crystal	space group	system	method	remark	result	observed
Pt8Zn	I4/mmm	(411) surface	r2SCAN	-	vacuum work function 5.42 eV	-
Cd₂GeSiAs₄	I4̄	-	r2SCAN and r2SCAN+rVV10	-	max. polar LO freq. 389 cm⁻¹	-
FePS	P2₁/c	-	r2SCAN	-	m_h* (∥ b) 1.2 m_0; valence-band hole effective mass at an angle of 4° to a 1.9 m_0; valence-band hole effective mass at an angle of 4° to the reciprocal axis c* 5.0 m_0	-
MoNi	Pmma	-	PBEsol	-	lowest optical-branch frequency at the BZ center (negative for an imaginary mode) 72.67 cm⁻¹	-
Ca₄BiSbN	I4mm	-	r2SCAN+rVV10	-	plasma frequency ω_p 2.47 eV; RMS Fermi velocity 3.91 ×10⁵ m/s; ρλ 33.3 ×10⁻¹⁶ Ω m²; minimum plasma frequency 2.07 eV; largest principal plasma frequency 2.64 eV; product of resistivity and electron mean free path along the most favourable axis 29.1 ×10⁻¹⁶ Ω m²	-
Tl₃IF₂	P2₁/m	-	r2SCAN+rVV10	-	E_hull 6 meV per atom; crystal binding energy relative to isolated atoms 3.21 eV/atom; density 7.92 g/cm^3; spin-orbit-corrected formation energy per atom -1.409 eV/atom	-
Li₃AtCl₂	Imm2	-	r2SCAN shifted to the HSE06 gap + SOC	-	long-wavelength refractive index 1.77; ε_inf 3.13; index of refraction n for 589 nm light 1.81; birefringence in the long-wavelength limit 0.020; refractive-index anisotropy at 589 nm 0.026; Abbe's number 25	-
KHgAuSe₂	P2/c	-	r2SCAN+rVV10 shifted to the HSE06 gap	-	calculated absorption onset energy minus bandgap 0.63 eV; energy at which direct absorption first reaches 10 per micrometre 2.82 eV; linear absorption coefficient (direct transitions, 589 nm) 0.00 per μm; ideal PCE at 0.5 μm absorber thickness (direct transitions only) 7.3 %	-
AgZnPS₄	Pna2₁	-	r2SCAN	-	upper-bound estimate of the polarization reversal barrier E_b 285 meV per atom; polar well depth ΔE per atom (upper bound) 285 meV per atom; ideal polarisation reversal field (upper limit) 57.6 MV/cm; energy difference ΔE (non-polar reference minus polar structure) 285 meV per atom	-
FeSbS	Pbca	-	r2SCAN	-	E_hull 127 meV per atom; crystal binding energy relative to isolated atoms 3.63 eV/atom; density 7.12 g/cm^3; spin-orbit-corrected formation energy per atom -0.238 eV/atom	FeSbS (gudmundite, P21/c): density 6.91 g/cm³ (calculated from X-ray cell)
C₆H₁₆CoN₁₀O₈	P1̄	-	r2SCAN+rVV10 shifted to the HSE06 gap	-	energy at which direct absorption first reaches 1 per micrometre 6.67 eV; calculated absorption onset energy minus bandgap 1.75 eV; energy at which direct absorption first reaches 10 per micrometre 7.31 eV; linear absorption coefficient (direct transitions, 589 nm) 0.00 per μm; ideal PCE at 0.5 μm absorber thickness (direct transitions only) 0.0 %	-
Cu₂HgSnTe₃Se	Cm	-	HSE06 + SOC	-	σ/τ (undoped, best-conducting axis, 300 K) 0.044 ×10¹⁸ per Ω m s; σ/τ (undoped, best-conducting axis, 600 K) 0.60 ×10¹⁸ per Ω m s; σ/τ (undoped, best-conducting axis, 900 K) 1.9 ×10¹⁸ per Ω m s; intrinsic conductivity per relaxation time σ/τ at 300 K along the second most conductive axis 0.035 ×10¹⁸ per Ω m s; intrinsic conductivity per relaxation time σ/τ at 600 K along the second most conductive axis 0.49 ×10¹⁸ per Ω m s; intrinsic conductivity per relaxation time σ/τ at 900 K along the second most conductive axis 1.6 ×10¹⁸ per Ω m s	-
Sr₂CaFeSi₄O₁₂	C2	-	HSE06	-	calculated band gap E_g 4.02 eV	-
Rb2KCuF6	Fm-3m	-	r2SCAN shifted to the HSE06 gap	-	energy at which direct absorption first reaches 10 per micrometre 4.41 eV; linear absorption coefficient (direct transitions, 589 nm) 0.00 per μm; ideal PCE at 0.5 μm absorber thickness (direct transitions only) 0.0 %	-
CaHgSn	P6₃mc	-	r2SCAN	-	D(E_F) with spin-orbit interaction 0.12 per eV per atom	-
Ca2Al2O5	Fmmm	holes	HSE06 + SOC	-	Seebeck coefficient α for a doping density of 1e+18/cm³ at 300 K 586 μV K⁻¹; Seebeck coefficient α for a doping density of 1e+19/cm³ at 300 K 387 μV K⁻¹; Seebeck coefficient α for a doping density of 1e+20/cm³ at 300 K 190 μV K⁻¹; Seebeck coefficient α for a doping density of 1e+21/cm³ at 300 K 34 μV K⁻¹	-
KThP₃O₁₀	P2₁2₁2₁	-	r2SCAN	-	zz component of the K electric-field-gradient tensor in its principal axis system -1.83 ×10²¹ V/m²; K-site field-gradient asymmetry parameter 0.69; K quadrupolar coupling constant C_Q (absolute value) 2.67 MHz; highest nuclear quadrupole resonance frequency of potassium 1.44 MHz; zz component of the Th electric-field-gradient tensor in its principal axis system -21.1 ×10²¹ V/m²; Th-site field-gradient asymmetry parameter 0.96	-
AsCrF₆	R3̄	-	r2SCAN	-	density 3.850 g/cm^3; average distance from each atom to its closest neighbor 1.931 Å; c 13.80 Å; ⟨d⟩ from the As site to its 6 NNs 2.047 Å	-
Rb₂As₃	Fmmm	-	HSE06 + SOC	-	600 K intrinsic carrier concentration 1.3e+16 cm⁻³; 900 K intrinsic carrier concentration 6.1e+17 cm⁻³	-
Sr₂BiRhO₆	C2/m	-	r2SCAN	has imaginary modes; may be too low, without LO-TO splitting	maximum phonon frequency 591 cm⁻¹	-
NaLi2YP2	P-3m1	-	HSE06	-	calculated minimum vertical band gap 2.081 eV	-
ZnBe3Te4	I-42m	-	r2SCAN	-	bulk modulus 57 GPa	-
W₄FeB₄	Amm2	-	r2SCAN, with independent particles	-	Im(ñ) of the film at 193 nm 2.37; index of refraction of the film at 193 nm 2.22; thickness giving an optical density (OD) of 3 at a wavelength of 193 nm 44 nm	-
Li₂SrCeF₈	I4̄	-	HSE06	-	calculated lowest direct bandgap 4.80 eV; calculated E_g (with SOC) 4.64 eV; calculated SOC-corrected minimum direct gap 4.64 eV	-
SrY₂Pt₉	R3̄m	-	r2SCAN	-	avg. Bader charge (Sr) 1.43 e; avg. Bader charge (Y) 1.84 e; avg. Bader charge (Pt) -0.57 e	-
LuNbN2	Pnma	-	r2SCAN	without scattering by electrons; metallic, and in good metals electrons carry most of the heat; the lattice part leaves out scattering by electrons, so may be too high	κ_ph,a (300 K, r2SCAN BTE) 12.08 W m⁻¹ K⁻¹; κ_L along b at 300 K (r2SCAN, phonon BTE) 17.66 W m⁻¹ K⁻¹; c-axis lattice thermal conductivity at 300 K from the Boltzmann transport equation with r2SCAN 9.56 W m⁻¹ K⁻¹; lattice contribution to the thermal conductivity at 300 K (directional average, single isotope per element, r2SCAN + BTE) 13.11 W m⁻¹ K⁻¹; phonon thermal conductivity κ_ph in the direction where it is highest, from the Boltzmann equation with r2SCAN at 300 K 17.66 W m⁻¹ K⁻¹	-
Fe6NiIr	P4/mmm	-	r2SCAN	-	interband imaginary permittivity ε″ at 3 eV 15; interband imaginary permittivity ε″ at 5 eV 6.9	-
CoMn₂O₃	P4₂/mmc	-	r2SCAN+U	-	largest atom-resolved magnetic moment 4.00 Bohr magnetons; saturation magnetisation μ_0M_s 0.00 T; energy change from FM to the most stable non-FM ordering -108 meV per magnetic atom	-
InGaO₃	R3̄	(101̄1) face, O-terminated, with Ga beneath, from the bulk band edges	HSE06	-	surface electron affinity χ 5.53 eV	-
KUS2	R-3m	-	r2SCAN+rVV10	-	transport spin polarization P_t 100 %	-
CaYPtGa	Amm2	-	r2SCAN	-	zz component of the Ca electric-field-gradient tensor in its principal axis system -1.86 ×10²¹ V/m²; Ca-site field-gradient asymmetry parameter 0.39; Ca quadrupolar coupling constant C_Q (absolute value) 1.84 MHz; highest nuclear quadrupole resonance frequency of calcium 0.388 MHz; zz component of the Y electric-field-gradient tensor in its principal axis system -5.39 ×10²¹ V/m²; Y-site field-gradient asymmetry parameter 0.31	-
CoPt₂Se₆	C2/m	-	r2SCAN+rVV10	-	400–700 nm absorption cross section per volume of a sphere in water in the small-particle limit 12 μm²/μm³; 700–1350 nm absorption cross section per volume of a sphere in water in the small-particle limit 4.5 μm²/μm³	-